DFT (PBEsol) gives Al3 Bi3 Cs2 H3 K1 in R3, #146 a volume of the conventional unit cell (hexagonal axes, Z = 3) of 1017 Å³.
r2SCAN meta-GGA predicts that B3 Be6 Sc2 Si3 Zr4 in P-62m, #189 has a unit cell volume of 476.3 Å³ and a number of formula units Z of 2.